Q: What does DD-RSH-CAM give for F(S) in α-terbium(III) sulfide (multiplicity 4, Wyckoff letter c, fractional position 0.27, 0.25, 0.2) (remark: 4f levels left out)?
A: The transition level above valence band (+1/0) is 1.47 eV and the transition level below conduction band (+1/0) is 0.02 eV.

Task: estimate the DD-RSH-CAM result for V(Se) in B1 strontium selenide (remark: further charges may be stable).
Answer: transition level above valence band (+2/+1) 1.80 eV, transition level below conduction band (+2/+1) 1.93 eV, transition level above valence band (+1/0) 2.98 eV and transition level below conduction band (+1/0) 0.74 eV

Task: estimate the r2SCAN with HSE06 band edges result for Sb(Ge) in tetragonal ZnGa2GeN4 [No. 121].
Answer: transition level above valence band (+1/0) 2.96 eV and transition level below conduction band (+1/0) 0.03 eV

Task: estimate the r2SCAN with HSE06 band edges result for Sb(Ge) in tetragonal AgGaGeS4 (AGGS) [No. 82].
Answer: transition level above valence band (+1/0) 1.41 eV, transition level below conduction band (+1/0) 1.66 eV, transition level above valence band (0/-1) 1.66 eV and transition level below conduction band (0/-1) 1.42 eV

Q: What does DD-RSH-CAM give for V(O) in rhombohedral MgSn(BO3)2 [No. 148] (remark: further charges may be stable)?
A: The transition level above valence band (+2/0) is 4.29 eV and the transition level below conduction band (+2/0) is 3.56 eV.

Task: estimate the hybrid DFT (HSE06) result for C(N) in monoclinic Ca3Ga2N4 [No. 15] (at (0.12, 0.33, 0.02), Wyckoff 8f).
Answer: transition level above valence band (0/-1) 1.09 eV and transition level below conduction band (0/-1) 2.09 eV

Q: What does r2SCAN with HSE06 band edges give for Vac(Na) in monoclinic NaVO2F2 [No. 4]?
A: The transition level above valence band (0/-1) is 1.17 eV and the transition level below conduction band (0/-1) is 2.69 eV.

Task: estimate the hybrid DFT (HSE06) result for As(i) in cubic ordered In0.125Ga0.875As [No. 216].
Answer: transition level above valence band (+1/0) 0.88 eV, transition level below conduction band (+1/0) 0.17 eV, transition level above valence band (0/-1) 0.96 eV and transition level below conduction band (0/-1) 0.09 eV

Q: What does hybrid DFT (HSE06) give for Zr(Bi) in monoclinic Bi10O12(SeO4)3 [No. 5] (multiplicity 4, Wyckoff letter c, fractional position 0.08, 0.5, 0.59)?
A: The transition level above valence band (+1/-1) is 2.13 eV and the transition level below conduction band (+1/-1) is 1.78 eV.

Q: What does DFT (r2SCAN) give for N on O's site next to Y on Hf's site in monoclinic HfO2 [P21/c] (remark: the host may rearrange around N_O–Y_Hf(+2); the host may rearrange around N_O–Y_Hf(+1))?
A: The transition level above valence band (+2/+1) is 0.80 eV.

Task: estimate the DFT (r2SCAN) result for Sb on Si's site next to interstitial Cl in diamond cubic Si [Fd-3m] (remark: Sb_Si–Cl_i(+2) is lower with its parts further apart).
Answer: transition level above valence band (+2/0) 0.39 eV

Task: estimate the hybrid DFT (HSE06) result for In(S) in rhombohedral AgInS2 (silver indium sulfide) [No. 166] (remark: further charges may be stable).
Answer: transition level above valence band (+3/+2) 0.82 eV, transition level below conduction band (+3/+2) 0.09 eV, transition level above valence band (+2/+1) 0.87 eV, transition level below conduction band (+2/+1) 0.04 eV, transition level above valence band (+1/0) 0.90 eV and transition level below conduction band (+1/0) 0.01 eV

Q: What does DD-RSH-CAM give for interstitial Cu in type-II clathrate Ge [Fd-3m]?
A: The transition level above valence band (+1/0) is 1.47 eV and the transition level below conduction band (+1/0) is 0.02 eV.

Task: estimate the hybrid DFT (HSE06) result for Ca(i) in distorted perovskite calcium hafnium sulfide (remark: further charges may be stable).
Answer: transition level above valence band (+2/+1) 2.32 eV, transition level below conduction band (+2/+1) 0.02 eV, transition level above valence band (+1/0) 2.34 eV and transition level below conduction band (+1/0) 0.00 eV

Task: estimate the r2SCAN with HSE06 band edges result for Cl on O's site in SrSiO3 [Pm-3m].
Answer: transition level above valence band (+1/0) 4.70 eV and transition level below conduction band (+1/0) 0.01 eV

Q: What does r2SCAN with HSE06 band edges give for V(Mg) in orthorhombic YMgInS4 [No. 74] (remark: further charges may be stable)?
A: The transition level above valence band (+4/+2) is 0.06 eV, the transition level below conduction band (+4/+2) is 1.66 eV, the transition level above valence band (+2/0) is 0.62 eV, the transition level below conduction band (+2/0) is 1.10 eV, the transition level above valence band (0/-2) is 1.29 eV and the transition level below conduction band (0/-2) is 0.43 eV.

Task: estimate the hybrid DFT (HSE06) result for Hf(La) in A-type lanthanum oxide.
Answer: transition level above valence band (+2/+1) 0.67 eV and transition level below conduction band (+2/+1) 4.61 eV

Q: What does hybrid DFT (HSE06) give for C on As's site in K2Mg2AsP [P4mm]?
A: The transition level above valence band (+1/0) is 0.21 eV, the transition level below conduction band (+1/0) is 2.06 eV, the transition level above valence band (0/-1) is 1.19 eV and the transition level below conduction band (0/-1) is 1.08 eV.

Task: estimate the DD-RSH-CAM result for Mg(La) in monoclinic LaBi3Te6 [No. 11] (remark: further charges may be stable).
Answer: transition level above valence band (+1/-1) 0.22 eV and transition level below conduction band (+1/-1) 0.85 eV

Task: estimate the DD-RSH-CAM result for V(O) in magnetoplumbite-type strontium hexagallate (Wyck. 6h, x/a = 0.82, y/b = 0.64, z/c = 0.25) (remark: further charges may be stable; By its imaginary polar vibration the perfect crystal would distort at 0 K, and these numbers are for the undistorted form).
Answer: transition level above valence band (+2/+1) 3.33 eV, transition level below conduction band (+2/+1) 2.02 eV, transition level above valence band (+1/0) 3.93 eV and transition level below conduction band (+1/0) 1.42 eV

Task: estimate the r2SCAN with HSE06 band edges result for V(N) in o-zirconium(IV) nitride (multiplicity 4, Wyckoff letter c, fractional position 0.01, 0.25, 0.77) (remark: further charges may be stable).
Answer: transition level above valence band (+3/+2) 1.18 eV, transition level below conduction band (+3/+2) 0.81 eV, transition level above valence band (+2/+1) 1.48 eV and transition level below conduction band (+2/+1) 0.51 eV

Q: What does r2SCAN+rVV10 with HSE06 band edges give for Al(Si) in monoclinic Ag2CdSiSe3S [No. 8]?
A: The transition level above valence band (0/-1) is 0.11 eV and the transition level below conduction band (0/-1) is 1.41 eV.

Q: What does r2SCAN with HSE06 band edges give for Al(Si) in monoclinic Zn2GeSiN4 [No. 4] (remark: further charges may be stable)?
A: The transition level above valence band (0/-1) is 0.69 eV and the transition level below conduction band (0/-1) is 3.47 eV.

Task: estimate the hybrid DFT (HSE06) result for Al(Zn) in cubic ordered Cd0.125Zn0.875Se [No. 216] (on the 24g position, fractional coordinates 0.0, 0.25, 0.25) (remark: further charges may be stable).
Answer: transition level above valence band (+1/0) 2.19 eV and transition level below conduction band (+1/0) 0.02 eV